First-principles data

DFT (PBEsol) predicts that orthorhombic Fe2CoNi5 [Pmmm] (+2.4% axial strain in the [001] direction) has a d_max from Co to its first coordination shell of 2.491 Å and an average transverse strain of -0.825 %.